| compound | symmetry | functional | result |
|---|---|---|---|
| ZrPt₂Ge | No. 63 | DFT-r2SCAN | interband ε2 at 0.5 eV 17; interband ε2 at 0.75 eV 17; interband ε2 at 1 eV 15; interband ε2 at 1.25 eV 16; interband ε2 at 1.5 eV 20; interband ε2 at 2 eV 25 |
| CoZnGe | P4/nmm | DFT-r2SCAN | interband ε2 at 3 eV 16; interband ε2 at 5 eV 11 |
| ZnNiNb₂ | No. 123 | DFT-r2SCAN | interband ε2 at 0.5 eV 62; interband ε2 at 0.75 eV 47; interband ε2 at 1 eV 38; interband ε2 at 1.25 eV 25; interband ε2 at 1.5 eV 23; interband ε2 at 2 eV 20 |
| Sr2AgAuBi2 | P-6m2 | r²SCAN+rVV10 | interband ε2 at 0.5 eV 6.4; interband ε2 at 0.75 eV 10; interband ε2 at 1 eV 9.8; interband ε2 at 1.25 eV 7.7; interband ε2 at 1.5 eV 7.2; interband ε2 at 2 eV 27 |
| Ga₁₂PdLu₄ | No. 229 | DFT-r2SCAN | interband ε2 at 0.5 eV 134; interband ε2 at 0.75 eV 79; interband ε2 at 1 eV 62; interband ε2 at 1.25 eV 45; interband ε2 at 1.5 eV 41; interband ε2 at 2 eV 27 |
| GaIn₃Pd₄Sr₂ | No. 115 | DFT-r2SCAN | interband ε2 at 3 eV 5.1; interband ε2 at 5 eV 4.6 |
| CaAg4Ge2 | Cmmm | DFT-r2SCAN | interband ε2 at 3 eV 7.4; interband ε2 at 5 eV 5.4 |
| Au₆Ag₂Pt | No. 12 | DFT-r2SCAN | interband ε2 at 3 eV 8.3; interband ε2 at 5 eV 4.9 |